Computed values

Calculations on Mg2Mn3O8 (C2/m) with r²SCAN yield a net magnetic moment μ of 0.00 μ_B/atom. Calculations on Co_Al in titanite-type CaAlSiO4F with r2SCAN with HSE06 band edges (remark: further charges may be stable) yield an ε(0/+1) − Ev of 1.10 eV, an Ec − ε(0/+1) of 6.17 eV, an ε(-1/0) − Ev of 2.99 eV, an Ec − ε(-1/0) of 4.28 eV, an ε(-2/-1) − Ev of 6.34 eV and an Ec − ε(-2/-1) of 0.93 eV. Calculations on MgTiNi2Sb2 (I-42d) with r2SCAN with spin–orbit coupling (remark: The undoped crystal's own electrons and holes change the coefficient by 10 μV/K or more up to 10¹⁹ per cm³ at 600 K and up to 10²⁰ at 900 K, and the second set's often at heavier doping and lower temperature too. Those values hang on the gap, and on giving electrons and holes the same relaxation time. HSE06 gives these bands a gap of 0.54 eV) yield a ni(300 K) of 8.7e+15 cm⁻³, a ni(600 K) of 2.2e+18 cm⁻³ and a ni(900 K) of 2e+19 cm⁻³. With rSCAN, we obtain for aluminum phosphide (AlP) (P42/mnm) a volume per atom of 21.4 Å^3/atom. Calculations on Cs2LiLuCl6 (Fm-3m) with r2SCAN+rVV10 yield a mean Cs on-site force constant of 29 N/m, a mean Li on-site force constant of 19 N/m, a mean Lu on-site force constant of 177 N/m and a mean Cl on-site force constant of 58 N/m. Calculations on monolayer MoSSe (S side down) contacted by MoSi2(110) with r2SCAN+rVV10 yield an unrelaxed interfacial cleavage energy of 1.027 J/m², a monolayer–substrate separation of 2.607 Å, a contact work function of 4.132 eV and a change in E_vac after adding the 2D layer of -0.079 eV. With HSE06, we obtain for KNiFeF6 (P312) a theoretical band gap of 4.38 eV. With r²SCAN, we obtain for Ti2FePtSb2 (I-42d) a hydrostatic pressure coefficient of the energy gap of 5.8 meV/GPa, a theoretical derivative of the band gap with respect to ln V of -0.90 eV, a theoretical hydrostatic deformation potential of the lowest direct gap (dE/d ln V) of -0.90 eV and a bulk modulus under hydrostatic loading of 154 GPa. With r²SCAN, we obtain for SrCa4Al5Sn (P-6m2) an optical dielectric constant (real part, 633 nm) of 3.7 and an ε2 at 633 nm of 23. Calculations on Li4Ba3Sb4 (Immm) with r2SCAN with spin–orbit coupling (remark: The undoped crystal's own electrons and holes change the coefficient by 10 μV/K or more up to 10²⁰ per cm³ at 300 K, up to 10²⁰ at 600 K and up to 10²⁰ at 900 K, and the second set's often at heavier doping and lower temperature too. Those values, of which some even have their sign reversed, hang on the overlap, and on giving electrons and holes the same relaxation time. r2SCAN can close a real gap. HSE06 gives these bands a gap of 0.02 eV) yield a thermoelectric power of the undoped crystal at 300 K with density-of-states scattering of -32 μV/K, a thermoelectric power of the undoped crystal at 600 K with density-of-states scattering of -55 μV/K and a thermoelectric power of the undoped crystal at 900 K with density-of-states scattering of -68 μV/K. Calculations on a LaMg3(110)/Li3NbO4(110) Schottky contact with r2SCAN+rVV10 with HSE06 band edges (remark: this method failed a lab check: a barrier's change between two metals on one substrate) yield a Schottky barrier to the conduction band of 0.63 eV and a Schottky barrier to the valence band of 4.85 eV. With r²SCAN, we obtain for the (001) surface of α-Ca(BH4)2 (Fddd) (ending in 2 H over BH2) a H surface-atom displacement along the outward normal, referenced to the slab center of 0.06 Å. With HSE03, we obtain for LaAuGaAl2 (Imm2) a DOS within ~0.2 eV of EF of 0.223 states/eV per atom. Calculations on Ba5In2As6 (Pbam) with r2SCAN with spin–orbit coupling yield a valence-band spin-splitting energy of 0.00 meV, a linear spin-splitting coefficient for holes of 0.00 eV Å, a spin-splitting energy ΔE (CB) of 0.00 meV and a CB spin-splitting coefficient α of 0.00 eV Å. Calculations on RbPbBr2Cl (I4/mcm) with r2SCAN+rVV10 yield an electron effective mass m* of 0.34 m0. With r2SCAN+rVV10, we obtain for AcH2I (P-3m1) a hull distance of 0.0 meV atom⁻¹, a cohesive energy of 3.61 eV atom⁻¹, a density of 6.43 g/cc and a ΔHf (incl. SOC) of -1.116 eV atom⁻¹. With r2SCAN+U, we obtain for CaLaCrVO6 (Pc) a hydrostatic pressure coefficient of the energy gap of -4.0 meV/GPa, a theoretical derivative of the band gap with respect to ln V of 0.75 eV, a theoretical hydrostatic deformation potential of the lowest direct gap (dE/d ln V) of 0.91 eV, a volume dependence of the magnetic moment, ∂ln m/∂ln V of 0.34 and a bulk modulus under hydrostatic loading of 190 GPa. With r2SCAN with spin–orbit coupling, we obtain for electrons in ZnTa2N4 (Fd-3m) (remark: The undoped crystal's own electrons and holes change the coefficient by 10 μV/K or more up to 10¹⁸ per cm³ at 600 K and up to 10¹⁹ at 900 K, and the second set's often at heavier doping and lower temperature too. Those values hang on the gap, and on giving electrons and holes the same relaxation time. r2SCAN usually makes a gap too narrow. HSE06 gives these bands a gap of 1.10 eV) a (PF/τ)_max (300 K) of 3.7 ×10¹⁰ W/(m K² s), a (PF/τ)_max (600 K) of 10 ×10¹⁰ W/(m K² s) and a (PF/τ)_max (900 K) of 19 ×10¹⁰ W/(m K² s). Calculations on Na2AuBi (Cmcm) with HSE06 yield a theoretical band gap of 0.66 eV. Calculations on Zr3Ta3N (Fd-3m) with r²SCAN yield a wavelength of the dip in R(λ) of 580 nm and a dip reflectance of 52 %. Calculations on Fm-3m LiCl(100) on C2/c SrSiO3(11-1) with r2SCAN+rVV10 yield an ideal work of separation (W_sep) of 0.527 J/m², a shortest film–substrate distance of 1.80 Å and an interface dipole potential step ΔV of 0.165 eV. Calculations on Ca5(BO3)3F (Cm) with HSEsol yield an enthalpy of formation of -3.16 eV atom⁻¹. With HSE06, we obtain for AlB3As4 (R3m) (at 10 GPa) (remark: doubtful) a theoretical Eg^dir of 1.792 eV. With r²SCAN, we obtain for gallium arsenate (GaAsO4) (C2221) a second-order elastic constant C11 of 31.1 GPa, a second-order elastic constant C12 of 13.7 GPa, a second-order elastic constant C13 of 8.5 GPa, a second-order elastic constant C22 of 33.3 GPa, a second-order elastic constant C23 of 10.5 GPa and a second-order elastic constant C33 of 38.1 GPa.